DFT results

DFT-r2SCAN gives cubic Ta6FeAl (Pm-3, #200) a total spin moment of 0.00 μB per formula unit.
DFT-r2SCAN predicts that RbSiHS (P21/m) has a total magnetic moment per formula unit of 0.00 μB.
DFT-r2SCAN predicts that LaNi2Ru3 (P6/mmm) (remark: the magnetic order is undecided) has a magnetic moment of 1.05 μB/formula unit.
DFT-r2SCAN gives monoclinic FeCr2Se4 (C2/m, #12) (remark: other calculations of this phase find no net moment) a magnetic moment of 8.11 μB per formula unit.
DFT-r2SCAN predicts that Cu2In2TeS3 (C2) has a magnetic moment of 0.00 μB/formula unit.
DFT-r2SCAN gives monoclinic Ge3WN6 (Pm, #6) a net magnetic moment of 0.00 μB/formula unit.
DFT-HSE06 predicts that spinel ZnGa2O4 has a total magnetic moment per formula unit of 0.00 μB.
DFT-r2SCAN gives ZrSe (P63/mmc) a magnetic moment of 0.00 μB/formula unit.